compound; space group; theory; result
Ga3Ru5; Cmmm, No. 65; r²SCAN; volume of the unit cell (16 atoms) 219.9 Å³
LaLuO3; C2/m; MACE-MPA-0+D3(BJ) (machine-learned potential); "volume of the unit cell (Z = 4) 283.7 Å³; volume per atom 14.18 Å³"
MgSrSi; Pnma, No. 62; PET-OMAD-S (machine-learned potential); volume of the unit cell (Z = 4) 295.9 Å³
Ga2Ag5Ba; Immm, No. 71; r²SCAN+D4; "volume of the unit cell 337.3 Å³; number of atoms in the cell 16"
SrZr(PO4)2; P-1; r²SCAN+rVV10; "volume of the unit cell (24 atoms) 307.4 Å³; volume per atom 12.81 Å³"
Sn3FeSr; I4mm, No. 107; r²SCAN; volume of the unit cell (10 atoms) 258.5 Å³
BaGeAsP; I212121; PBEsol; "volume of the unit cell 423.8 Å³; number of formula units Z 4"
full-Heusler SnTiRu2; -; PBE; "volume of the unit cell 249.4 Å³; number of atoms in the cell 16; volume per atom 15.59 Å³"